Within r²SCAN + spin-orbit coupling, holes in LaYO2 (R-3m) (remark: The undoped crystal's own electrons and holes change the coefficient by 10 μV/K or more up to 10²⁰ per cm³ at 300 K, up to 10²¹ at 600 K and up to 10²¹ at 900 K, and the second set's often at heavier doping and lower temperature too. Those values, of which some even have their sign reversed, hang on the overlap, and on giving electrons and holes the same relaxation time. r2SCAN can close a real gap. HSE06 gives these bands no gap) is found to have an absolute Seebeck coefficient S(T = 900 K) at doping level N = 1e+18 cm⁻³ of -16 uV/K, an absolute Seebeck coefficient S(T = 900 K) at doping level N = 1e+19 cm⁻³ of -15 uV/K, an absolute Seebeck coefficient S(T = 900 K) at doping level N = 1e+20 cm⁻³ of -8 uV/K and an absolute Seebeck coefficient S(T = 900 K) at doping level N = 1e+21 cm⁻³ of 42 uV/K.
Co2(TeO3)Cl2 (No. 11) was studied in r²SCAN+U+rVV10, where its convex hull distance ΔE_hull equals 0.0 meV atom⁻¹, its D_calc equals 4.59 g/cm³ and its formation energy per atom including spin-orbit coupling equals -1.174 eV per atom.
Within r²SCAN+rVV10, CsRbK2OCl2 (I4mm) is found to have a number of electrons in occupied 5p states per Cs atom of 5.9, a DOS-weighted average of E − E_VBM over occupied Cs 5p states of -9.32 eV, a number of electrons in occupied 4p states per Rb atom of 6.0, a DOS-weighted average of E − E_VBM over occupied Rb 4p states of -12.05 eV, a number of electrons in occupied 3p states per K atom of 6.0 and a DOS-weighted average of E − E_VBM over occupied K 3p states of -13.68 eV.
Within r2SCAN, hexagonal HoH3 is found to have an electronic density of states at the Fermi level N(EF) of 0.006 per eV per atom.
Rb2CrCl5 (No. 123) was studied in HSE06, where its calculated band gap Eg equals 2.97 eV.
Fr6Po2O (No. 164) was studied in r²SCAN+rVV10, where its average partial charge on francium by Bader partitioning equals 0.71 e, its average partial charge on polonium by Bader partitioning equals -1.39 e and its average partial charge on oxygen by Bader partitioning equals -1.48 e.
Ag2Au5Zn2In (No. 127) was studied in r2SCAN, where its ε′(633 nm) equals -22 and its ε2 at 633 nm equals 14.
Na2RuTeO6 (No. 146) was studied in r2SCAN, where its valence band effective density of states Nv at room temperature equals 3.4e+20 per cm³, its splitting between the top valence band and the next same-spin band equals 2.32 eV and its energy distance to the opposite-spin VBM equals 0.67 eV.
Within HSE06, neutral antisite indium on the thallium sublattice in K2TlInO4 (No. 10) (relative to the pure elements, supercell of 32 atoms) (remark: doubtful: it includes the strain energy of another functional's geometry) is found to have an energy of formation of -2.50 eV.
Within MACE-MPA-0 (machine-learned potential), ReSSe (No. 216) is found to have a bulk modulus B0 of 97 GPa.
Within PBEsol, InGaS2Te (No. 9) is found to have a ⟨ε∞⟩ of 7.306 and a directionally averaged long-wavelength refractive index of 2.703.
ScNbO4 (No. 30) was studied in r2SCAN, where its convex hull distance ΔE_hull equals 14 meV atom⁻¹, its E_coh per atom equals 6.98 eV per atom and its D_calc equals 4.78 g/cm³.
A neutral manganese monovacancy (next to 6 Co and 2 Ni) in Mn6Co5Ni (No. 71) (periodic cell with 24 atoms) was studied in r2SCAN, where its mean outward relaxation of the nearest neighbours around the defect equals -0.118 Å and its largest displacement of a host atom equals 0.171 Å.
DyCuOSe (No. 129) (-0.75% equibiaxial strain in (100)) was studied in PBEsol, where its calculated band gap Eg equals 0.00 eV.
Within r²SCAN+rVV10, (AsCl4)(AsF6) (P4/n) is found to have a convex hull distance ΔE_hull of 0.0 meV atom⁻¹, an E_coh per atom of 3.08 eV per atom and a D_calc of 3.02 g/cm³.
Within r2SCAN, ScNiRhSi3 (No. 139) is found to have a number of electrons in occupied 3d states per Sc atom of 1.9, an EF-referenced center of mass of the occupied Sc 3d partial DOS of -2.36 eV, a number of electrons in occupied 3d states per Ni atom of 8.9, an EF-referenced center of mass of the occupied Ni 3d partial DOS of -3.03 eV, a number of electrons in occupied 4d states per Rh atom of 8.4 and an EF-referenced center of mass of the occupied Rh 4d partial DOS of -3.32 eV.